Simulation summary

tetragonal RhZnGe (rhodium zinc germanide) (I4/mmm) / DFT (r2SCAN) / absorptive part ε2 of the interband dielectric function averaged from 800 to 2500 nm 24
NaSbP2S6 (P21) / DFT (r2SCAN) / electron density-of-states effective mass 6.0 mₑ / effective conduction band density of states (300 K) 3.7e+20 per cm³ / energy separation to the next conduction band 0.08 eV / effective hole mass 2.2 mₑ / valence band DOS mass 2.7 mₑ / valence band effective density of states Nv at room temperature 1.1e+20 per cm³
InGaAs₂(112) [zincblende (110)] deposited on BaSrTi₂O₆(100) [perovskite (110)] / r2SCAN+rVV10 / interface separation energy 1.02 J/m^2 / shortest film–substrate distance 1.95 Å / interface dipole barrier 1.03 eV
monoclinic Ag₂CuInF₆ (silver copper indium fluoride) (P2₁/c) / hybrid DFT (HSE06) / calculated Eg (direct) 0.65 eV
PrFe4P12 (Im-3) / DFT (r2SCAN) / average Bader charge of Pr 1.71 e / average Bader charge of Fe 0.28 e / average Bader charge of P -0.24 e
orthorhombic Sc-Pt compound ScPt₂ (Pnma) / DFT (r2SCAN) / ħω_p 3.57 eV / root mean square (RMS) electron velocity on the Fermi surface 4.84 ×10⁵ m/s / interconnect figure of merit ρλ 19.5 ×10⁻¹⁶ Ω m² / lowest plasma frequency ωp 3.35 eV / maximum plasma frequency 3.70 eV / ρ × λ (best axis) 18.3 ×10⁻¹⁶ Ω m²
orthorhombic K₂HBO₂ (Cmc2₁) / DFT (r2SCAN) / O 2p orbital occupancy per atom 5.1 / DOS-weighted average of E − E_VBM over occupied O 2p states -2.03 eV
triclinic MgNiCo₂O₆ (magnesium nickel cobalt oxide) (P1̄) / r2SCAN+U / highest spin moment in any atom-centred sphere 1.65 Bohr magnetons
BaPtCl6 (C2/c), interstitial Ba, in equilibrium with the phases into which the crystal would decompose / r2SCAN+rVV10 with HSE06 band edges (remark: further charges may be stable) / charge-state +2 formation energy (EF at the VB maximum) -2.49 eV / charge-state +1 formation energy (EF at the VB maximum) -1.00 eV
YNiRuB2 (I-4m2) / DFT (r2SCAN) / real permittivity ε′ at 633 nm 4.1 / optical dielectric constant (imaginary part, 633 nm) 21
orthorhombic Ba₂Si₅N₈ (Pmn2₁), potassium-for-barium substitution, crystallographic site 2a located at 0, 0.14, 0.37 / hybrid DFT (HSE06) (remark: further charges may be stable) / trap level Et − Ev (0/-) 0.61 eV / trap depth Ec − Et (0/-) 3.52 eV
hexagonal FrYTe₂ (francium yttrium telluride) (P6₃/mmc) / r2SCAN+SOC / hole effective mass (harmonic mean over directions) 0.415 mₑ